First-principles data

Crystal & Space group & Theory & Remark & Result \\
\hline
cubic LiCdSb (lithium cadmium antimonide) & F-43m & r²SCAN & - & unit cell volume 298.6 Å³; number of formula units Z 4; volume per atom 24.88 Å³ \\
FeRu2B3 & R32 & SCAN+rVV10 & - & unit cell volume (hexagonal axes) 168.0 Å³; number of formula units Z 3 \\
triclinic strontium diselenite & P-1 & r²SCAN & - & unit cell volume 513.6 Å³; number of atoms in the cell 32 \\
rhombohedral ordered InGaSb$_{0.75}$As$_{0.25}$Bi & R3m & PBEsol & - & unit cell volume (hexagonal axes, 48 atoms) 1563 Å³ \\
cubic Cr-Ga compound CrGa$_{4}$ & Im-3m & PBE & - & unit cell volume 183.7 Å³; number of atoms in the cell 10; volume per atom 18.37 Å³ \\
orthorhombic Cs$_{2}$Au$_{3}$Sb$_{4}$ (cesium gold antimonide) & Fmmm & r2SCAN+rVV10 & - & unit cell volume 1223 Å³; number of atoms in the cell 36 \\
HfZrCu4 & F-43m & MACE-MPA-0 (machine-learned potential) & - & unit cell volume 361.5 Å³; number of formula units Z 4 \\
Cu3Ti-type Cu$_{3}$Sn & - & MACE-MPA-0 (machine-learned potential) & - & unit cell volume 115.4 Å³; number of atoms in the cell 8; volume per atom 14.43 Å³ \\
hexagonal NaTaSe$_{2}$ (sodium tantalum selenide) & P6$_{3}$/mmc & r²SCAN & - & unit cell volume 161.3 Å³; number of atoms in the cell 8 \\
cubic Cu-Hf compound CuHf & Pm-3m & r²SCAN & - & unit cell volume 33.19 Å³; number of atoms in the cell 2 \\
rhombohedral scandium sesquisulfide & R-3c & PET-MAD-S 1.6+D3(BJ) (machine-learned potential) & - & unit cell volume (hexagonal axes) 629.0 Å³; number of atoms in the cell 30; volume per atom 20.97 Å³ \\
hexagonal Ce-Ni-Al compound CeNi$_{2}$Al$_{3}$ & P6/mmm & vdW-DF3-opt2 & - & unit cell volume (6 atoms) 96.42 Å³; volume per atom 16.07 Å³ \\
Ta2Si & P-3m1 & PBEsol & - & unit cell volume (3 atoms) 51.65 Å³ \\
tetragonal Rb4Li4SeSTe2 & I4mm & PET-OMat-S (machine-learned potential) & - & unit cell volume 704.5 Å³; number of formula units Z 2 \\
tetragonal Ta-W-Mo compound Ta$_{4}$WMo$_{5}$ & P4/mmm & r²SCAN & - & unit cell volume 164.6 Å³; number of formula units Z 1; volume per atom 16.46 Å³ \\
monoclinic ZnCd$_{5}$Se$_{6}$ (zinc cadmium selenide) & C2 & HSE06 & - & unit cell volume (24 atoms) 595.6 Å³ \\
trigonal K$_{2}$SrMnV$_{2}$O$_{8}$ & P-3m1 & r²SCAN & - & unit cell volume (Z = 1) 199.2 Å³ \\
cubic potassium hexaiodorhenate(IV) & Fm-3m & PBE & not the ground state & unit cell volume (36 atoms) 1524 Å³ \\
tetragonal Nb$_{2}$CN & I4$_{1}$/amd & PET-OMat-S (machine-learned potential) & - & unit cell volume 181.3 Å³; number of atoms in the cell 16; volume per atom 11.33 Å³ \\
monoclinic sodium lanthanum disulfide & Cm & r²SCAN & - & unit cell volume 610.6 Å³; number of atoms in the cell 24 \\
fcc hafnium metal & - & RPBE & - & unit cell volume (4 atoms) 92.42 Å³; volume per atom 23.10 Å³ \\
Sb2CrO2Te3 & I4/mmm & PBEsol & - & unit cell volume (16 atoms) 330.1 Å³ \\
B19 VPt & - & PBEsol & - & unit cell volume 55.14 Å³; number of atoms in the cell 4 \\
orthorhombic CdZn$_{5}$O$_{6}$ (cadmium zinc oxide) & Pmm2 & PET-OMAD-S (machine-learned potential) & - & unit cell volume (12 atoms) 148.9 Å³ \\
tetragonal Fe-Co-Pd compound Fe$_{3}$Co$_{3}$Pd$_{2}$ & P4mm & EAM (force field) & - & unit cell volume 97.73 Å³; number of atoms in the cell 8 \\
rhombohedral protactinium(V) oxide & R-3m & r²SCAN & - & unit cell volume (hexagonal axes, Z = 3) 239.6 Å³; volume per atom 11.41 Å³ \\
tetragonal Fe$_{2}$Rh$_{8}$Zn$_{2}$Sn$_{3}$Pb & I4/mmm & MACE-MPA-0 (machine-learned potential) & - & unit cell volume (32 atoms) 497.0 Å³ \\
rhombohedral SrCa$_{2}$In$_{4}$O$_{9}$ (strontium calcium indium oxide) & R32 & MACE-MPA-0+D3(BJ) (machine-learned potential) & - & unit cell volume (hexagonal axes) 686.3 Å³; number of formula units Z 3 \\
MgCd2Zn2O5 & R3m & r2SCANh & - & unit cell volume (hexagonal axes, 30 atoms) 401.1 Å³ \\
PtTe2 & P-3m1 & PBE & - & unit cell volume 77.78 Å³; number of formula units Z 1; volume per atom 25.93 Å³ \\
rhombohedral NaIBr$_{2}$ & R-3m & PBEsol+D3 & doubtful: it relaxed to a cell whose proportions differ from the given one's by over 8% & unit cell volume (hexagonal axes, Z = 3) 399.9 Å³ \\
tetragonal CdZn$_{3}$Se$_{4}$ (cadmium zinc selenide) & I-42m & Stillinger-Weber (force field) & - & unit cell volume 382.6 Å³; number of formula units Z 2; volume per atom 23.91 Å³ \\